Simulation summary

rhombohedral ordered Ga$_{0.4}$Al$_{0.6}$N in R3m (P = 6 GPa) was studied in DFT (PBEsol), where its lowest optical phonon at the zone centre (negative if imaginary) equals 93.37 cm⁻¹, its mean lattice thermal conductivity at 300 K equals 139.2 W/(m K), its lattice thermal conductivity across the c axis at 300 K equals 169.5 W/(m K) and its mean lattice thermal conductivity at 300 K with a single isotope of each element equals 149.6 W/(m K). SrCa2Pd3Pt6 in R-3m was studied in DFT (r2SCAN), where its states at the Fermi level per eV per atom of its element (Sr 4d) equals 0.15, its states at the Fermi level per eV per atom of its element (Ca 3d) equals 0.082, its states at the Fermi level per eV per atom of its element (Pd 4d) equals 0.60 and its states at the Fermi level per eV per atom of its element (Pt 5d) equals 0.65. Within r2SCAN+rVV10 with HSE06 band edges, a GaAs(110) (F-43m)/Na$_{2}$S$_{5}$(110) (Pnma) heterostructure is found to have a valence offset (film less substrate) of 0.99 eV and a conduction offset (film less substrate) of -0.49 eV. Within hybrid DFT (HSE06), MgCd2Ge3P6 in I-42d is found to have a calculated band gap of 2.01 eV. cubic IrSn$_{2}$ intermetallic in Fm-3m was studied in DFT (PBEsol), where its energy of formation equals -0.31 eV/atom. Within PET-OMat-S (machine-learned potential), orthorhombic ordered TaW$_{0.5}$Mo$_{0.5}$P$_{2}$ in Amm2 is found to have a volume of 15.2 Å³/atom. tetragonal ordered LiGa$_{0.5}$Al$_{0.5}$S$_{2}$ in I-4 was studied in DFT (r2SCAN), where its energy above hull equals 2 meV/atom, its cohesive energy equals 4.01 eV/atom and its density equals 2.49 g/cm³. Within DFT (r2SCAN), rock-salt lanthanum monoselenide is found to have a shear modulus of 34 GPa and a Young's modulus of 88 GPa. B2 InLa was studied in DFT (LDA), where its density of states within about 0.4 eV of the Fermi level equals 0.756 states/eV per atom. orthorhombic Y$_{4}$PdGe$_{8}$ (yttrium palladium germanide) in Pmm2 was studied in DFT (r2SCAN), where its reflectance (450 nm) equals 49 %, its reflectance (550 nm) equals 51 %, its reflectance (633 nm) equals 52 % and its reflectance (650 nm) equals 52 %. tetragonal LaAu$_{2}$AlGe (lanthanum gold aluminum germanide) in P4/nmm was studied in DFT (r2SCAN), where its mean interband ε2 from 800 to 2500 nm equals 26. Within r2SCAN+rVV10, a NiGe(101) (Pnma)/Zn$_{3}$P$_{2}$(101) (P4$_{2}$/nmc) junction (remark: this method failed a lab check: work of separation) is found to have a work of separation of 1.53 J/m². CsPHSe3 in C2/m was studied in hybrid DFT (HSE06), where its calculated least direct gap equals 2.11 eV and its calculated band gap with spin-orbit coupling equals 2.11 eV. Within DFT (r2SCAN), a-Si$_{0.73}$Sc$_{0.27}$O$_{1.865}$ (remark: a learned potential made the glass) is found to have a formation energy of -3.088 eV/atom. Within DFT (r2SCAN), monoclinic Sr$_{2}$CuRuO$_{6}$ (strontium copper ruthenium oxide) in Cm is found to have an energy above hull of 31 meV/atom, a cohesive energy of 4.98 eV/atom and a density of 6.08 g/cm³. Within DFT (r2SCAN), tetragonal CaMnPtGe$_{2}$ (calcium manganese platinum germanide) in I-4m2 is found to have an electrons per atom (filled shells, Mn 3d) of 5.6, a band centre from the Fermi level (filled shells, Mn 3d) of -3.08 eV, an electrons per atom (filled shells, Pt 5d) of 9.1, a band centre from the Fermi level (filled shells, Pt 5d) of -3.86 eV, an electrons per atom (filled shells, Ge 4s) of 1.5 and a band centre from the Fermi level (filled shells, Ge 4s) of -9.23 eV. Co2RuInC in P4/mmm was studied in r2SCAN + SOC, where its orbital moments (spins along a, Co) equals 0.043 μB. Within MS-B86bl, the (0 0 1) face of cubic PtBiS (platinum bismuth sulfide) in P2$_{1}$3 (film 9.4 angstroms in thickness) is found to have a work function of 4.38 eV. Within DFT (r2SCAN), trigonal MgGaAlF$_{6}$ (magnesium gallium aluminum fluoride) in P312 is found to have a field gradient Vzz (Mg) of 0.80 ×10²¹ V/m², a field gradient's asymmetry (Mg) of 0.00, a quadrupole coupling size (Mg) of 3.84 MHz, a highest NQR line (Mg) of 1.15 MHz, a field gradient Vzz (Ga) of -1.25 ×10²¹ V/m² and a field gradient's asymmetry (Ga) of 0.00. Within DFT (r2SCAN), tetragonal YNi$_{2}$Si$_{2}$ (yttrium nickel silicide) in P4/nmm is found to have a unscreened plasma energy of free electrons of 5.02 eV, a least unscreened plasma energy over polarisations of 4.17 eV, a lowest plasmon of 17.29 eV, a plasmonic quality −ε1/ε2 at 633 nm of 0.16, a sunlight absorbed by an opaque piece of 42 % and a daylight through a 10 nm film of 37 %. Within hybrid DFT (HSE06), monoclinic MoGdO$_{4}$F in P2$_{1}$/c is found to have an electronic permittivity of 3.37, a refractive index of 1.84, a birefringence of 0.045, a reflectance below the gap of 0.087 and an electronic polarisability of 10.7 Å³ per formula unit. Within r2SCAN+DMFT at 600 K with a fixed double counting, paramagnetic, cubic Co$_{6}$Pt$_{2}$C (cobalt platinum carbide) in Fm-3m (double counting: fixed, bands: r2scan, kelvin: 600) is found to have a paramagnet's gap by DMFT of 0.0 eV, a paramagnet's largest lasting local moment along one axis by DMFT of 0.55 μB and a largest instantaneous local moment along one axis by DMFT of 1.53 μB. Within PET-OMAD-S (machine-learned potential), monoclinic In$_4$GaAlN$_3$As$_3$ in Cm is found to have a volume of 19.4 Å³/atom. Within r2SCAN+rVV10, Ag(001) bonded to Pd$_{2}$Si(0001) is found to have a work of separation of 2.31 J/m², a work of adhesion (at most twice the metal's surface energy) of 2.31 J/m², a contact angle of 38 degrees and a spacing of 1.87 Å. Ca2Au3GaGe4 in P-4m2 was studied in DFT (r2SCAN), where its reflectance (450 nm) equals 51 %, its reflectance (550 nm) equals 52 %, its reflectance (633 nm) equals 56 % and its reflectance (650 nm) equals 56 %. trigonal LaCrAs$_{2}$O$_{8}$ in P-3m1 was studied in r2SCAN+U, where its energy above hull equals 90 meV/atom and its density equals 4.66 g/cm³. The N$_\text{O}$ defect in rhombohedral ordered Ba$_{0.5}$Sr$_{0.5}$O in R-3m was studied in r2SCAN with HSE06 band edges, where its zero phonon line (hole capture at charge -1) equals 2.46 eV, its relaxation energy (hole capture at charge -1) equals 0.80 eV, its mean phonon energy (hole capture at charge -1) equals 36 meV, its lower bound on the Huang Rhys factor (hole capture at charge -1) equals 22.4, its classical barrier to nonradiative capture (hole capture at charge -1) equals 0.86 eV and its emission peak if radiative (hole capture at charge -1) equals 1.66 eV. Within DFT (r2SCAN), tetragonal Ti$_{2}$CoAl$_{3}$ intermetallic in P4/mmm (lattice parameters set to Mn$_{2}$CoAl$_{3}$ values) is found to have a lowest optical phonon at the zone centre (negative if imaginary) of 182.4 cm⁻¹. monoclinic Sn$_{3}$Mg$_{3}$Se$_{2}$Te$_{4}$ in C2/m (uniaxial [001] strain of +3%) was studied in DFT (PBEsol), where its volume equals 27.4 Å³/atom. Within r2SCAN+rVV10, against HSE06's band edges, the H$_\text{i}$ defect in tetragonal InAl$_{2}$Sb$_{3}$ (indium aluminum antimonide) in P-4m2 is found to have a defect's donor level, below the conduction-band bottom of 1.07 eV, a defect's acceptor level, above the valence-band top of 0.40 eV, a defect's deepest level, from the nearer band edge of 0.40 eV and a formation energy of interstitial H⁺ at the valence-band top of 1.48 eV. orthorhombic Li$_{2}$NiSiO$_{4}$ (lithium nickel orthosilicate) in Pmn2$_{1}$ was studied in r2SCAN+U, where its volume equals 10.0 Å³/atom. trigonal ordered TiTe$_{1.5}$S$_{0.5}$ in P-3m1 was studied in r2SCAN+rVV10, where its density equals 5.53 g/cm³, its energy above competing phases equals 22 meV/atom, its cohesive energy equals 4.40 eV/atom and its states at Fermi level equals 0.31 per eV per atom.